First-principles data

At the r2SCAN+rVV10 level, I-42d MgGeAs2(001) on P-4m2 InGaAs2(100) [zincblende (110)], fit 2 shows a work of separation W_sep of 1.23 J/m2, a shortest interatomic distance across the interface of 2.46 Å and an interfacial dipole shift of 0.0675 eV.